When WCoB (space group Pnma) is calculated with anisotropic Eliashberg theory in r2SCAN, the superconducting temperature by anisotropic Eliashberg theory in r2SCAN is 0.0 K.

We ran anisotropic Eliashberg theory in r2SCAN on HfTeS (space group P-3m1, #164) and found that its superconducting temperature by anisotropic Eliashberg theory in r2SCAN is 0.1 K.